Computed values

Calculations on V(Fr)^{0} (6-fold site) in Fr4IrO4 in C2/m, No. 12 (36-atom cell) with PBE0 (remark: not the ground state; doubtful) yield a calculated widest band gap in the vicinity of the Fermi level of 1.719 eV and a net spin magnetization integrated over the cell of 11 Bohr magnetons.
With DFT-r2SCAN, we obtain for Y2MgRh5Ge2 in P4/mbm, No. 127 an Y 4d PDOS per atom integrated over occupied states of 2.0, an Y 4d-band center vs. EF (occupied states) of -2.88 eV, a Rh 4d PDOS per atom integrated over occupied states of 8.5, a Rh 4d-band center vs. EF (occupied states) of -2.59 eV, a Ge 4s PDOS per atom integrated over occupied states of 1.3 and a Ge 4s-band center vs. EF (occupied states) of -10.01 eV.
Calculations on Na2NpF8 in I4/mmm with r²SCAN shifted to the HSE06 gap yield a direct absorption onset at α = 1 μm⁻¹ of 4.59 eV, a calculated E_onset − Eg of 1.37 eV, a direct absorption onset at α = 10 μm⁻¹ of 4.88 eV, a linear absorption coefficient (direct transitions, 589 nm) of 0.00 per μm and a theoretical maximum power conversion efficiency of a 0.5 μm thick solar cell from direct absorption of 0.5 %.
Calculations on a HfSiO4 (101)/Ag2O3 (010) stack with r²SCAN+rVV10 with HSE06 band edges yield a valence band offset of HfSiO4 with respect to Ag2O3 of -0.04 eV and a conduction band offset of HfSiO4 with respect to Ag2O3 of 5.55 eV.
With r²SCAN + SOC, we obtain for Cd3ZnO4 in Cmmm (remark: The undoped crystal's own electrons and holes change the coefficient by 10 μV/K or more up to 10¹⁹ per cm³ at 300 K, up to 10²⁰ at 600 K and up to 10²⁰ at 900 K, and the second set's often at heavier doping and lower temperature too. Those values, of which some even have their sign reversed, hang on the gap, and on giving electrons and holes the same relaxation time. r2SCAN usually makes a gap too narrow. HSE06 gives these bands a gap of 0.92 eV) a relaxation-time-normalized electrical conductivity of the undoped crystal at 300 K of 0.27 ×10¹⁸ per Ω m s, a relaxation-time-normalized electrical conductivity of the undoped crystal at 600 K of 1.9 ×10¹⁸ per Ω m s and a relaxation-time-normalized electrical conductivity of the undoped crystal at 900 K of 4.7 ×10¹⁸ per Ω m s.
With DFT-r2SCAN, we obtain for Sr3Cu2Al7 in R-3m, No. 166 a second-order elastic constant C11 of 118 GPa, a second-order elastic constant C12 of 30.6 GPa, a second-order elastic constant C13 of 36.4 GPa, a second-order elastic constant C33 of 125 GPa, a second-order elastic constant C44 of 51.1 GPa and a second-order elastic constant C14 of -3.2 GPa.
Measurements on CdO (Fm-3m) find a formation enthalpy of -61.7 kcal/mol (monteponite, 298 K). With BLYP, we obtain for rocksalt cadmium monoxide an E_form of -1.03 eV per atom.
Calculations on MnB2O4 in P21/c, No. 14 with r²SCAN+U yield a minimum B–O interatomic distance of 1.45 Å and a minimum Mn–O interatomic distance of 2.09 Å.